First-principles data

- Np2CeNa2S6 (space group C2/m): r2SCAN+rVV10 total spin moment 8.00 μB per formula unit